BeHg4S4Te [R3m] by PET-OMAD-S (machine-learned potential) -> unit-cell volume (hexagonal axes, Z = 3) 734.3 Å³
zirconium nitride (Zr₃₂N₄₃) [C2/m, monoclinic] by r2SCAN -> unit-cell volume 2058 Å³, number of atoms in the cell 150, volume per atom 13.72 Å³